Calculations on TiV12Mo6 (space group P-1) with r2SCAN yield an average Bader volume of Ti of 10.9 Å³, an average Bader volume of V of 12.4 Å³ and an average Bader volume of Mo of 18.2 Å³.
Calculations on the GeAs<sub>2</sub> (010) surface (space group Pmc2<sub>1</sub>, no. 26) with r2SCAN yield an E<sub>surf</sub> of 0.0 J/m2.
Calculations on ZnAl<sub>2</sub>Te<sub>4</sub> (space group P-42m, no. 111) with r²SCAN+rVV10 shifted to the HSE06 gap yield a calculated absorption onset energy minus bandgap of 0.35 eV, an optical absorption edge at 10 μm⁻¹ (direct transitions only) of 3.10 eV, an absorption coefficient at 589 nm from direct transitions of 0.00 per μm and a maximum theoretical PV efficiency for a 0.5-micrometer-thick absorber (direct absorption only) of 10.3 %.
With v2-sregTM, we obtain for SrZrSb (space group I4/mmm, no. 139) a density of states within about 0.2 eV of the Fermi energy of 0.960 states/eV per atom.
Calculations on BaSrIn<sub>2</sub> (space group P4/mmm, no. 123) with r2SCAN yield a ΔE<sub>f</sub> of -0.5 eV per atom.
Calculations on HfZrGe<sub>2</sub> (space group R-3m, no. 166) with r2SCAN yield a reflectivity (450 nm) of 46 %, a reflectivity (550 nm) of 51 %, a reflectivity (633 nm) of 50 % and a reflectivity (650 nm) of 51 %.
With r2SCAN, we obtain for Ta3AlC2 (space group P63/mmc) a direction-averaged coefficient of linear thermal expansion (CLTE) at 300 K of 5.7 ×10⁻⁶ K⁻¹, a mean coefficient of linear thermal expansion from 300 to 1000 K of 6.7 ×10⁻⁶ K⁻¹, a mean linear CTE at 300 K (full QHA) of 5.8 ×10⁻⁶ K⁻¹, an electronic contribution to the CTE of 0.1 ×10⁻⁶ K⁻¹, a Grüneisen parameter γ at 300 K of 1.62 and an isochoric temperature derivative of pressure at 300 K of 4.0 MPa/K.
Calculations on BaSr<sub>7</sub>MnTi<sub>7</sub>O<sub>24</sub> (space group R3m, no. 160) with r²SCAN+U yield a calculated bandgap of 2.1 eV.
With HSE06, we obtain for CuInHfS<sub>3</sub> (space group P2<sub>1</sub>/m, no. 11) a calculated minimum direct band gap of 1.55 eV, a bandgap calculated with spin–orbit coupling (SOC) of 1.43 eV and a calculated minimum direct band gap with spin-orbit coupling of 1.55 eV.
With r2SCAN, we obtain for Cr<sub>5</sub>Os (space group P4/mmm, no. 123) a bandgap calculated with spin–orbit coupling (SOC) of 0.00 eV.
Calculations on YbCd(OH)<sub>2</sub>Br<sub>2</sub> (space group P3m1, no. 156) with r²SCAN+rVV10 yield a V/N of 17 Å³/atom.
Calculations on AgIrS<sub>2</sub> (space group R-3m, no. 166) with r2SCAN yield a conduction-band density-of-states effective mass of 1.2 m0, a conduction-band effective DOS at 300 K of 3.2e+19 cm^-3, an energy offset of the second conduction band from the first of 2.04 eV, a hole effective mass of 0.78 m0, a m<sub>h</sub>* (DOS) of 3.2 m0 and an effective valence band density of states (300 K) of 1.5e+20 cm^-3.
Calculations on CaLa<sub>2</sub>Co (space group R-3m, no. 166) with r2SCAN yield a bulk elastic modulus of 23 GPa.
Calculations on RuAgAs (space group P4/nmm, no. 129) with HSE06 yield a calculated bandgap of 0.0 eV.
With r2SCAN, we obtain for Na<sub>2</sub>InSbI<sub>6</sub> (space group R3, no. 146) a V/N of 41 Å³/atom.
Calculations on SrMgAu<sub>2</sub>Ga (space group I-4m2, no. 119) with r2SCAN yield a magnitude of the Mg quadrupole coupling constant of 0.346 MHz, a highest-frequency Mg NQR line of 0.104 MHz, a principal EFG component V<sub>zz</sub> at the Ga site of -1.50 ×10²¹ V/m², an EFG asymmetry parameter η at the Ga site of 0.00, a magnitude of the Ga quadrupole coupling constant of 6.20 MHz and a highest-frequency Ga NQR line of 3.10 MHz.